Simulation summary

IrSi on 6H-SiC(0001) / DFT (r2SCAN) / interface energy: 1.55 J/m²